DFT results

- tetragonal FePtInO6 (P42nm): r²SCAN+U electron DOS effective mass 5.6 m0, effective DOS Nc (T = 300 K) 3.4e+20 cm⁻³, energy distance to the next-lowest conduction band with the same spin orientation 0.06 eV, hole mass 3.8 m0, m*_DOS,h 8.0 m0, effective density of states in the valence band at 300 K 5.6e+20 cm⁻³
- orthorhombic K5CuO2(CO3) (Aem2): r2SCAN electron DOS effective mass 1.5 m0, effective DOS Nc (T = 300 K) 4.6e+19 cm⁻³, energy of the next conduction band above the lowest one 0.04 eV, hole mass 8.8 m0, m*_DOS,h 11 m0, effective density of states in the valence band at 300 K 8.7e+20 cm⁻³
- trigonal Ag2PdF6 (P-31m): r2SCAN electron DOS effective mass 5.6 m0, effective DOS Nc (T = 300 K) 3.4e+20 cm⁻³, energy of the next conduction band above the lowest one 0.00 eV, hole mass 4.5 m0, m*_DOS,h 14 m0, effective density of states in the valence band at 300 K 1.4e+21 cm⁻³
- monoclinic zinc metavanadate (ZnV2O6) (C2/c): r2SCAN electron DOS effective mass 5.5 m0, effective DOS Nc (T = 300 K) 3.3e+20 cm⁻³, energy of the next conduction band above the lowest one 0.00 eV, hole mass 2.0 m0, m*_DOS,h 3.3 m0, effective density of states in the valence band at 300 K 1.5e+20 cm⁻³
- tetragonal sodium tetrasulfide (NaS2) (I-42d): r2SCAN electron DOS effective mass 5.0 m0, effective DOS Nc (T = 300 K) 2.8e+20 cm⁻³, energy of the next conduction band above the lowest one 0.06 eV, hole mass 5.4 m0, m*_DOS,h 8.6 m0, effective density of states in the valence band at 300 K 6.3e+20 cm⁻³
- monoclinic C22H18O8Zn (C2): r²SCAN+rVV10 electron DOS effective mass 7.8 m0, effective DOS Nc (T = 300 K) 5.4e+20 cm⁻³, energy of the next conduction band above the lowest one 0.01 eV, hole mass 4.2 m0, m*_DOS,h 11 m0, effective density of states in the valence band at 300 K 9e+20 cm⁻³
- triclinic CuIn2GeO6 (P1): r2SCAN electron DOS effective mass 17 m0, effective DOS Nc (T = 300 K) 1.8e+21 cm⁻³, energy distance to the next-lowest conduction band with the same spin orientation 0.50 eV, hole mass 9.9 m0, m*_DOS,h 8.3 m0, effective density of states in the valence band at 300 K 6e+20 cm⁻³
- monoclinic Li2HoBiS4 (P2/m): r2SCAN electron DOS effective mass 1.4 m0, effective DOS Nc (T = 300 K) 4.2e+19 cm⁻³, energy of the next conduction band above the lowest one 0.09 eV, hole mass 0.44 m0, m*_DOS,h 0.57 m0, effective density of states in the valence band at 300 K 1.1e+19 cm⁻³
- C9H8BrN3O (P-1): r²SCAN+rVV10 electron DOS effective mass 8.0 m0, effective DOS Nc (T = 300 K) 5.7e+20 cm⁻³, energy of the next conduction band above the lowest one 0.02 eV, hole mass 17 m0, m*_DOS,h 13 m0, effective density of states in the valence band at 300 K 1.1e+21 cm⁻³
- monoclinic AgBiP2O7 (P21/c): r2SCAN electron DOS effective mass 0.84 m0, effective DOS Nc (T = 300 K) 1.9e+19 cm⁻³, energy of the next conduction band above the lowest one 0.19 eV, hole mass 15 m0, m*_DOS,h 7.8 m0, effective density of states in the valence band at 300 K 5.5e+20 cm⁻³
- monoclinic Cs2Tl2MnCl6 (C2/m): r²SCAN+U+rVV10 electron DOS effective mass 1.2 m0, effective DOS Nc (T = 300 K) 3.5e+19 cm⁻³, energy distance to the next-lowest conduction band with the same spin orientation 0.70 eV, opposite-spin CB edge relative to the overall CB minimum 0.01 eV, hole mass 1.6 m0, m*_DOS,h 2.2 m0
- monoclinic caesium lithium tungstate (CsLiWO4) (Cc): r2SCAN electron DOS effective mass 0.59 m0, effective DOS Nc (T = 300 K) 1.1e+19 cm⁻³, energy of the next conduction band above the lowest one 0.41 eV, hole mass 6.7 m0, m*_DOS,h 8.1 m0, effective density of states in the valence band at 300 K 5.7e+20 cm⁻³
- monoclinic strontium tantalum oxynitride (SrTaO2N) (Pc): r2SCAN electron DOS effective mass 0.71 m0, effective DOS Nc (T = 300 K) 1.5e+19 cm⁻³, energy of the next conduction band above the lowest one 0.05 eV, hole mass 1.6 m0, m*_DOS,h 3.0 m0, effective density of states in the valence band at 300 K 1.3e+20 cm⁻³
- monoclinic Sr3SeO6 (P21/c): r2SCAN electron DOS effective mass 0.87 m0, effective DOS Nc (T = 300 K) 2e+19 cm⁻³, energy of the next conduction band above the lowest one 0.00 eV, hole mass 9.7 m0, m*_DOS,h 13 m0, effective density of states in the valence band at 300 K 1.2e+21 cm⁻³
- Li4BaB2N4 (P-1): r2SCAN electron DOS effective mass 1.9 m0, effective DOS Nc (T = 300 K) 6.4e+19 cm⁻³, energy of the next conduction band above the lowest one 0.18 eV, hole mass 1.6 m0, m*_DOS,h 2.4 m0, effective density of states in the valence band at 300 K 9.1e+19 cm⁻³
- monoclinic calcium tungsten oxide (CaWO4) (P21/c): r2SCAN electron DOS effective mass 1.8 m0, effective DOS Nc (T = 300 K) 5.8e+19 cm⁻³, energy of the next conduction band above the lowest one 1.62 eV, hole mass 2.2 m0, m*_DOS,h 2.0 m0, effective density of states in the valence band at 300 K 7.2e+19 cm⁻³